Calculated properties

We ran r2SCAN on ThSi2-type YSi2 and found that its density is 4.19 g/cm³, its energy above competing phases is 80 meV/atom, its cohesive energy is 5.05 eV/atom and its states at Fermi level is 0.41 per eV per atom. Experimentally, it has a density of 4.39 g/cm³ (tetragonal, theoretical density).

We ran r2SCAN+rVV10 on Sn2MoO4 (P21/c) and found that its density is 6.05 g/cm³, its energy above competing phases is 41 meV/atom, its cohesive energy is 5.20 eV/atom and its states at Fermi level is 0.08 per eV per atom.

We ran r2SCAN+D3(BJ) on ZnSbSe2S (P-1) and found that its density is 5.167 g/cm³, its mean distance to the nearest neighbour is 2.451 Å, its lattice constant a is 6.448 Å, its lattice constant b is 6.505 Å, its lattice constant c is 7.596 Å and its mean distance from the Sb site to its 4 nearest neighbours is 2.522 Å.

When La4NiMn3O12 (R-3) is calculated with r2SCANh, the density is 6.87 g/cm³.

When NbV3O10 (P-4m2) is calculated with r2SCAN+rVV10, the density is 3.75 g/cm³.

When TlCo3O6 (C2/m) is calculated with r2SCAN, the density is 6.99 g/cm³ and the cohesive energy is 4.51 eV/atom.

We ran r2SCAN+rVV10 on amorphous Ta58Nb28Hf14 oxide (remark: a learned potential made the glass) and found that its density is 6.70 g/cm³.

We ran r2SCAN+rVV10 on TiAs (P63/mmc) and found that its density is 5.95 g/cm³, its energy above competing phases is -148 meV/atom, its cohesive energy is 5.07 eV/atom and its states at Fermi level is 0.46 per eV per atom.